Crystal; Symmetry; Case; Method; WF [eV]
Th3ZrC4; R-3m; (01-18) surface; DFT-r2SCAN; 2.96
Au3Al2; R-3m; (0001) surface, 10.3 Å film; HISS; 4.39
tetragonal In4GeS3; No. 139; (101) slab, top layer half a plane of InS, then InS and InGe; DFT-r2SCAN; 4.35
orthorhombic CoZn; No. 62; (210) slab; DFT-PBEsol; 4.69